{"compound": "Li₄CaCu₃F₁₂ (lithium calcium copper fluoride)", "space_group": "Im-3", "method": "r2SCAN+U", "energy above hull [meV/atom]": 9, "density [g/cm³]": 4.11}